{"compound": "CaSb2Te4", "space_group": "R-3m, no. 166", "system": "at a temperature of 300 K", "method": "r²SCAN+rVV10", "lattice thermal conductivity [W/(m K)]": 2.1, "isotopically pure lattice thermal conductivity [W/(m K)]": 2.1, "lattice thermal conductivity in 100 nm grains [W/(m K)]": 1.6, "lattice thermal diffusivity [mm²/s]": 1.7, "isochoric heat capacity [MJ/(m³ K)]": 1.23, "heat capacity weighted anharmonic linewidth percent of frequency": 1.9}
{"compound": "Tl3ThCl7", "space_group": "Cm, no. 8", "method": "r²SCAN+rVV10 shifted to the HSE06 gap", "onset of direct absorption at 1 per μm [eV]": 4.92, "calculated onset above band gap [eV]": 0.15, "onset of direct absorption at 10 per μm [eV]": 5.07, "direct absorption at 589 nm [per μm]": 0.00, "efficiency of an ideal solar cell 0.5 μm thick by direct absorption [%]": 0.0}
{"compound": "HfHgSe2", "space_group": "P3m1, no. 156", "method": "HSE06", "calculated band gap [eV]": 0.80}
{"compound": "Cd4BeTe5", "space_group": "I-4, no. 82", "system": "(132) surface", "method": "r²SCAN+rVV10", "surface semilocal electron affinity [eV]": 3.93, "surface semilocal ionisation energy [eV]": 5.52}